crystal & symmetry & method & result \\
\hline
michenerite (BiPdTe) & - & r2SCAN+rVV10 & abs(C$_Q$) for Pd 11.8 MHz; highest pure quadrupole resonance frequency of palladium 3.54 MHz; electric field gradient V$_{zz}$ at Te 1.93 ×10²¹ V/m²; Te-site field-gradient asymmetry parameter 0.00 \\
Au$_3$GaSb & P2$_1$/m, no. 11 & r²SCAN & abs(C$_Q$) for Sb 189 MHz; highest pure quadrupole resonance frequency of antimony 53.6 MHz \\